First-principles data

## Ge2 Hf1 Si2 Zr1 (space group C2, #5)
DFT (PBEsol) results
unit-cell volume: 200.3 Å³
number of formula units Z: 2

## Tl3LaCl6 (space group P21/c)
r²SCAN+rVV10 results
volume of the conventional unit cell: 641.2 Å³
number of formula units Z: 2
volume per atom: 32.06 Å³

## Ba1 Ca3 Sr2 (space group P4/mmm, #123)
r2SCAN meta-GGA results
cell volume: 307.1 Å³
number of atoms in the cell: 6

## Mn2CoNi (space group P4/mmm)
MACE-MPA-0 (machine-learned potential) results
unit cell volume: 49.08 Å³
number of formula units Z: 1

## Br6 K2 Ra1 (space group P-1, #2)
r²SCAN+rVV10 results
volume of the unit cell (9 atoms): 311.5 Å³

## P4 Si1 Tl2 Zn1 (space group I-42m, #121)
r2SCAN meta-GGA results
volume of the conventional unit cell (16 atoms): 365.4 Å³

## Ca2 P2 Sr1 (space group P-3m1, #164)
r²SCAN+rVV10 results
cell volume V (Z = 1): 141.5 Å³

## ordered GaSb0.5P0.5 (space group P-4m2, #115)
DFT-LDA results
cell volume V: 94.50 Å³
number of atoms in the cell: 4

## Ba2 Sb2 Sn1 (space group C2/m, #12)
DFT (PBEsol) results
cell volume V (10 atoms): 345.8 Å³

## ordered InTe0.5S2.5 (space group Pnma, #62)
r²SCAN+rVV10 results
unit cell volume: 763.5 Å³
number of atoms in the cell: 32
volume per atom: 23.86 Å³

## Ga4 Ge2 Mn6 Sc1 (space group P6/mmm, #191)
r2SCAN meta-GGA results
unit cell volume: 198.9 Å³
number of formula units Z: 1

## Bi1 Fe2 O6 Ti1 (space group R3, #146)
DFT (PBEsol) results
unit cell volume (hexagonal axes): 338.1 Å³
number of atoms in the cell: 30

## Na1 Ni2 S3 (space group P-3m1, #164)
r²SCAN+rVV10 results
unit cell volume: 213.0 Å³
number of atoms in the cell: 12
volume per atom: 17.75 Å³

## Ca2 Pt1 Y1 (space group Pnma, #62)
DFT (PBE) results
unit cell volume: 479.4 Å³
number of atoms in the cell: 16

## Hg2AuCu (space group P4/mmm)
r2SCAN meta-GGA results
cell volume V: 72.27 Å³
number of atoms in the cell: 4

## Br6 In1 Tl1 Zr1 (space group P-31c, #163)
r²SCAN+rVV10 results
conventional cell volume (18 atoms): 645.8 Å³

## Re1 Ta5 (space group P4/mmm, #123)
HSEsol results
unit cell volume: 102.1 Å³
number of formula units Z: 1

## In1 La1 Sr1 (space group P63/mmc, #194)
r2SCAN meta-GGA results
unit cell volume (6 atoms): 208.3 Å³
volume per atom: 34.71 Å³

## Au1 Cl2 I1 (space group R3m, #160)
r²SCAN+D4 results
unit cell volume (hexagonal axes): 1135 Å³
number of atoms in the cell: 36

## Ga1 S1 (space group P63mc, #186)
PBE+D3(BJ) results
conventional cell volume (Z = 8): 344.3 Å³

## I3 P1 (space group P63, #173)
r²SCAN+rVV10 results
unit cell volume (Z = 2): 315.6 Å³

## Lu1 Os2 Si2 (space group I4/mmm, #139)
DFT-LDA results
unit cell volume: 157.2 Å³
number of formula units Z: 2

## Rb2CoCrO4 (space group I-4)
DFT (PBE) results
conventional cell volume: 265.8 Å³
number of formula units Z: 2

## Cd5 Hg1 O6 (space group C2/m, #12)
DFT (PBEsol) results
unit cell volume: 314.8 Å³
number of formula units Z: 2